DFT results

Task: estimate the r²SCAN+rVV10 result for monoclinic chromyl fluoride (No. 14).
Answer: electric field gradient V_zz at Cr -5.58 ×10²¹ V/m², Cr-site field-gradient asymmetry parameter 0.90, magnitude of the Cr quadrupole coupling constant 20.2 MHz and highest Cr NQR frequency 11.4 MHz

Q: What does r2SCAN meta-GGA give for triclinic AgPdO(PO₄) (No. 2) (remark: without LO-TO splitting)?
A: The highest phonon wavenumber at q = 0 (without LO–TO splitting) is 1005 cm^-1.

Q: What does r²SCAN with HSE06 band edges give for an O interstitial in monoclinic YBiO₄ (No. 13) (in equilibrium with the phases into which the crystal would decompose)?
A: The defect formation energy of the +2 charge state for E_F at the valence band edge is -0.65 eV, the defect formation energy of the +1 charge state for E_F at the valence band edge is 0.69 eV, the defect formation energy of the 0 charge state for E_F at the valence band edge is 1.81 eV, the defect formation energy of the -1 charge state for E_F at the valence band edge is 4.10 eV and the defect formation energy of the -2 charge state for E_F at the valence band edge is 6.72 eV.

Task: estimate the r²SCAN+U shifted to the HSE06 gap result for MnSO4 (C2/c).
Answer: refractive index along the b axis at 589 nm 1.61, refractive index at 589 nm for light polarized at 46° to a 1.63 and refractive index (589 nm, 39° from c) 1.68